| formula | space group | case | theory | mean atomic volume [Å³/atom] |
|---|---|---|---|---|
| MgInF5 | C2/c | - | r2SCAN meta-GGA | 13.1 |
| IF3 | Cmc21, No. 36 | 1 GPa | HSE06+D3(BJ) | 16.7 |